Within LDA, epsilon-HfH2 (space group I4/mmm) is found to have a unit cell volume (6 atoms) of 49.89 Å³ and a volume per atom of 8.314 Å³.

InAl2N3 (space group #9) was studied in PBEsol, where its cell volume (24 atoms) equals 286.0 Å³ and its volume per atom equals 11.92 Å³.

cubic lead hafnate (space group #221) was studied in PET-MAD-S 1.6 (machine-learned potential), where its unit cell volume equals 70.41 Å³ and its number of formula units Z equals 1.

zinc cyanamide (space group #166) was studied in PBEsol, where its volume of the conventional unit cell (hexagonal axes) equals 126.1 Å³, its number of formula units Z equals 3 and its volume per atom equals 10.51 Å³.

chromatite (calcium chromate) was studied in PET-OMat-S (machine-learned potential), where its unit cell volume (Z = 4) equals 340.2 Å³.

Within PBEsol, Co6Ir4Zn2Ga7Al (space group #12) is found to have a unit-cell volume of 988.8 Å³ and a number of formula units Z of 4.

Rh3Co (space group #221) was studied in PBEsol, where its volume of the unit cell equals 51.58 Å³ and its number of formula units Z equals 1.

AuRhIn2 (space group #123) was studied in r2SCAN, where its unit-cell volume (Z = 1) equals 71.92 Å³.